{"compound": "ordered W0.75Mo0.25", "space_group": "Pm-3m", "method": "r2SCAN", "conventional cell volume (4 atoms) [Å³]": 64.78}
{"compound": "MgCd3O4", "space_group": "Pm-3m", "method": "PET-MAD-S 1.6 (machine-learned potential)", "conventional cell volume [Å³]": 98.77, "number of formula units Z": 1}
{"compound": "ordered V3Ga0.5Al0.5", "space_group": "Pm-3", "method": "PBE", "conventional cell volume [Å³]": 110.2, "number of atoms in the cell": 8, "volume per atom [Å³]": 13.78}
{"compound": "NbTa", "space_group": "R-3m", "method": "PBEsol", "conventional cell volume (hexagonal axes) [Å³]": 108.0, "number of formula units Z": 3}